| crystal | space group | system | theory | remark | result |
|---|---|---|---|---|---|
| TbPS4 (terbium orthothiophosphate) | I4_1/acd | - | DFT-HSE06 | 4f levels left out | calculated least direct gap 3.24 eV; calculated band gap with spin-orbit coupling 3.20 eV |
| Mg2CdZn3O6 | P3m1 | - | MACE-MPA-0 (machine-learned potential) | - | shear modulus (Hill average) 64.76 GPa; Young's modulus (Hill average) 170.8 GPa; elastic constant C11 255.3 GPa; elastic constant C12 111.9 GPa; elastic constant C13 100.5 GPa; elastic constant C33 280.5 GPa |
| Sr16Ti8O31 | P-1 | - | r2SCAN+U | - | mean Bader basin volume (Sr) 16.5 Å³; mean Bader basin volume (Ti) 7.5 Å³; mean Bader basin volume (O) 14.2 Å³ |
| CuAu-type InGaAs2 | - | Be on the Ga site complexed with C on the As site, ordered arrangement of the alloy atoms | DFT-r2SCAN | - | binding energy (positive if they attract) (Be_Ga(-1) + C_As(-1) → Be_Ga–C_As(-2)) -0.44 eV |
| Zr2CrZn | P4/mmm | - | DFT-r2SCAN | - | volume 18 Å³/atom |
| Bi12FeO20 | I222 | at T = 300 K | r2SCAN+U | - | frequency below which heat is carried in 100 nm grains (50%) 29 cm-1; frequency below which heat is carried in 100 nm grains (90%) 295 cm-1 |
| CsIrTaO6 | Imma | - | DFT-HSE06 | - | calculated least direct gap 1.42 eV |
| Ir2CuB2 | I4/mmm | - | DFT-r2SCAN | - | reflectance (450 nm) 51 %; reflectance (550 nm) 51 %; reflectance (633 nm) 49 %; reflectance (650 nm) 49 % |
| Sr5Al4 | C2/m | - | DFT-r2SCAN | - | states at the Fermi level 0.67 per eV per atom |
| Tl2P2S6 | Immm | - | DFT-HSE06 | - | electronic permittivity 5.10; refractive index 2.26; birefringence 0.236; reflectance below the gap 0.149; electronic polarisability 35.3 Å³ per formula unit |
| Ag5Al3 | P3m1 | - | PET-OMat-S (machine-learned potential) | - | bulk modulus 84 GPa |
| LaScSi | P4/nmm | - | DFT-r2SCAN | - | unscreened plasma energy of free electrons 2.35 eV; lowest plasmon 13.38 eV; sunlight absorbed by an opaque piece 54 %; daylight through a 10 nm film 23 %; width of hyperbolic range 0.00 eV; mean interband ε2 from 800 to 2500 nm 16 |